DFT results

compound, symmetry, theory, result
CaMg4Mn, P-6m2, PBE, unit-cell volume (12 atoms) 294.7 Å³
VCr3Ru4, Im-3m, PBEsol, unit-cell volume (16 atoms) 206.0 Å³
MgNiGe2O6, C2/c, r2SCAN+U, unit-cell volume (Z = 4) 432.4 Å³
WCrB8, C2/m, PET-OMat-S (machine-learned potential), unit-cell volume 161.1 Å³; number of formula units Z 2
wurtzite copper monochloride, P63mc, PBE+D4, unit-cell volume (4 atoms) 77.64 Å³
orthorhombic neodymium manganite, -, r2SCAN+U, unit-cell volume (20 atoms) 241.6 Å³; volume per atom 12.08 Å³
Rb2Pd3Se4, Fddd, PBEsol, unit-cell volume 1893 Å³; number of formula units Z 8
cubic perovskite caesium cadmium fluoride, Pm-3m, PBEsol, unit-cell volume 89.13 Å³; number of atoms in the cell 5
TaZr2Ge6, C222, r2SCAN+SOC, unit-cell volume 311.6 Å³; number of atoms in the cell 18
ZrTi2O6, C2/m, HSE06, unit-cell volume 206.1 Å³; number of atoms in the cell 18; volume per atom 11.45 Å³
InSb2Te, P-1, PBEsol, unit-cell volume (Z = 2) 235.3 Å³; volume per atom 29.41 Å³
Cu4AgAl5, P4/mmm, SOGGA11, unit-cell volume (Z = 1) 148.7 Å³
Mg3MnVO5, Cm, r2SCAN+U, unit-cell volume (Z = 4) 391.6 Å³; volume per atom 9.790 Å³
LiLaO2, P4/mmm, r2SCAN, unit-cell volume (4 atoms) 51.56 Å³; volume per atom 12.89 Å³
WMoS3Se, Cm, r2SCAN+D3(BJ), unit-cell volume 446.0 Å³; number of atoms in the cell 24
Cs2AgScCl6, P4/mmm, PBE, unit-cell volume (10 atoms) 310.0 Å³; volume per atom 31.00 Å³